ZnAlSbTe (No. 31) by r2SCAN+rVV10 -> net magnetic moment 0.00 μB per formula unit